Computed values

formula; functional; remark; electron injection barrier [eV]; hole injection barrier [eV]
RhSn2 on AlN(000-1); r2SCAN with HSE06 band edges; this method failed its lab check; 3.22; 2.39
tetragonal Ni3P(110) on a tetragonal Cu2ZnGeS4(110) substrate; r2SCAN+rVV10 with HSE06 band edges; this method failed a lab check: a barrier's change between two metals on one substrate; 0.369; 1.29
RhIn/CdSe(0001) interface; r2SCAN with HSE06 band edges; this method failed its lab check; 0.00; 1.41